Sr₂GaGeN in P2₁/m; r2SCAN+rVV10; magnetic moment: 0.00 μB per atom
KBa₂CuO₂Cl₃ in P4/mmm; r2SCAN meta-GGA; magnetic moment: 0.00 μB per atom
ZrIrSn in P6̄2m; r2SCAN meta-GGA; magnetic moment: 0.00 μB per atom
CrSCl (chromium thiochloride) in I4₁md; r2SCAN+rVV10; magnetic moment: 1.00 μB per atom
SrLa₂GeSe₂ in I4mm; r2SCAN+rVV10; magnetic moment: 0.00 μB per atom
Ti3Fe4Al in I4/mmm; r2SCAN meta-GGA; magnetic moment: 0.00 μB per atom
NbP3 in Pnma; r2SCAN meta-GGA; magnetic moment: 0.00 μB per atom
RuIr₂B₂ in R3m; DFT (PBE); magnetic moment: 0.00 μB per atom
LiSrZr₂F₁₁ in C2/m; r2SCAN meta-GGA; magnetic moment: 0.00 μB per atom
Na₃Cu₃P₂ in R3̄m; r2SCAN+rVV10; magnetic moment: 0.00 μB per atom
Ag2CdGeS4 in Pmn21; r2SCAN+rVV10; magnetic moment: 0.00 μB per atom
TaBO₄ (tantalum orthoborate) in I4₁/a; r2SCAN+rVV10; magnetic moment: 0.00 μB per atom